| Compound | Symmetry | Functional | Result |
|---|---|---|---|
| RuSb | Pnma | r²SCAN | real dielectric function ε_1(633 nm) 11; Im(ε) at 633 nm 18 |
| La₅Ni₄ | C2/m | r²SCAN | real dielectric function ε_1(633 nm) -7.0; Im(ε) at 633 nm 22 |
| monoclinic 1T'-tungsten telluride | - | r²SCAN+rVV10 | real dielectric function ε_1(633 nm) 13; Im(ε) at 633 nm 6.7 |
| SrCu4Sb2 | R-3m | r²SCAN | real dielectric function ε_1(633 nm) 10; Im(ε) at 633 nm 17 |
| Y₃Ni₂ | Cmmm | r²SCAN | real dielectric function ε_1(633 nm) -4.9; Im(ε) at 633 nm 19 |
| Nb₂PdSe₆ | C2/m | r²SCAN+rVV10 | real dielectric function ε_1(633 nm) 12; Im(ε) at 633 nm 10 |
| Mo₅Ge₃C | P6₃/mcm | r²SCAN | Im(ε) at 633 nm 21 |
| Ag2Au4Ga3 | Cmce | r²SCAN | real dielectric function ε_1(633 nm) -17; Im(ε) at 633 nm 16 |
| Ni₃Pt | Imm2 | r²SCAN | real dielectric function ε_1(633 nm) -15; Im(ε) at 633 nm 24 |
| ordered HfTe₁.₅Se₀.₅ | P3̄m1 | r²SCAN+rVV10 | real dielectric function ε_1(633 nm) 4.1; Im(ε) at 633 nm 13 |
| IrGe | P6₃/mmc | r²SCAN | real dielectric function ε_1(633 nm) -11; Im(ε) at 633 nm 20 |
| Sn3Sb4 | R-3m | r²SCAN+rVV10 | real dielectric function ε_1(633 nm) -38; Im(ε) at 633 nm 24 |
| CrCoIr6 | P4/mmm | r²SCAN | real dielectric function ε_1(633 nm) -10; Im(ε) at 633 nm 39 |
| NpRh₃Zn₂ | P3̄m1 | r²SCAN | real dielectric function ε_1(633 nm) 6.5; Im(ε) at 633 nm 26 |
| YTeS | Immm | r²SCAN+rVV10 | real dielectric function ε_1(633 nm) 3.4; Im(ε) at 633 nm 1.2 |
| In2Sn | C2/m | r²SCAN | real dielectric function ε_1(633 nm) -37; Im(ε) at 633 nm 26 |
| CaN₂ (calcium pernitride) | I4/mmm | r²SCAN | real dielectric function ε_1(633 nm) -10; Im(ε) at 633 nm 10 |
| Ca₂RhGe₂ | C2/m | r²SCAN | real dielectric function ε_1(633 nm) 5.4; Im(ε) at 633 nm 15 |
| ScPd₅S | P4/mmm | r²SCAN | real dielectric function ε_1(633 nm) -1.1; Im(ε) at 633 nm 25 |
| Y₃AgIn₅ | P6̄2m | r²SCAN | real dielectric function ε_1(633 nm) 1.9; Im(ε) at 633 nm 21 |
| ordered NiSb₀.₇₅As₀.₂₅ | P6̄m2 | r²SCAN | real dielectric function ε_1(633 nm) -8.7; Im(ε) at 633 nm 15 |
| Ca₂IrAu₃Ga₄ | P4̄m2 | r²SCAN | real dielectric function ε_1(633 nm) -10; Im(ε) at 633 nm 17 |
| Sc₂SbS | R3m | r²SCAN | real dielectric function ε_1(633 nm) 4.2; Im(ε) at 633 nm 15 |
| PuNiAs | P6₃/mmc | r²SCAN | real dielectric function ε_1(633 nm) 3.6; Im(ε) at 633 nm 18 |